First-principles data

formula  space group  theory  result
Ca₅Ir₆O₁₈  Im3̄, #204  r2SCAN  volume of the conventional unit cell (58 atoms) 755.2 Å³; volume per atom 13.02 Å³
C₉H₆FeO₈  P1̄, #2  HSE06+D3(BJ)  unit cell volume (48 atoms) 569.5 Å³
Ga₃S₇  Pc, #7  r²SCAN+rVV10  volume of the unit cell (Z = 8) 1876 Å³
Gd₃Ni  Cmcm, #63  r2SCAN  volume of the conventional unit cell 438.1 Å³; number of atoms in the cell 16; volume per atom 27.38 Å³